Simulation summary

MACE-MPA-0 (machine-learned potential) run on Hf2V3Os [No. 166] finished: unit cell volume (hexagonal axes, Z = 3) = 292.7 Å³
DFT-PBEsol run on Al4PSb3 [P-4m2] finished: volume of the unit cell = 213.9 Å³, number of atoms in the cell = 8, volume per atom = 26.74 Å³
DFT-r2SCAN run on hR24-tungsten triboride [No. 166] finished: unit cell volume (hexagonal axes) = 219.8 Å³, number of formula units Z = 6
r²SCAN+rVV10 run on Zn2STe [No. 160] finished: unit-cell volume (hexagonal axes) = 566.2 Å³, number of formula units Z = 6
DFT-HSE06 run on PtAu2 [No. 164] finished: volume of the unit cell (Z = 1) = 49.88 Å³, volume per atom = 16.63 Å³
PET-OMAD-S (machine-learned potential) run on Pt2In3 [No. 164] finished: cell volume V (Z = 1) = 99.18 Å³
DFT-PBEsol run on BaCaHg [No. 107] finished: unit cell volume (6 atoms) = 214.8 Å³
PET-OMAD-S (machine-learned potential) run on Mg4Pd3Au [No. 166] finished: unit cell volume (hexagonal axes, 24 atoms) = 382.5 Å³
SevenNet-0 (machine-learned potential) run on Nb5Mo [Cmmm] finished: cell volume V (Z = 2) = 214.3 Å³
PET-OMat-S (machine-learned potential) run on Ta2Cu [No. 69] finished: unit-cell volume = 194.9 Å³, number of atoms in the cell = 12
r²SCAN+U run on KFeP2O7 [P21/c] finished: cell volume = 584.8 Å³, number of formula units Z = 4, volume per atom = 13.29 Å³
DFT (LDA) run on AgAu2TeSe3Cl [No. 8] finished: unit cell volume (16 atoms) = 381.1 Å³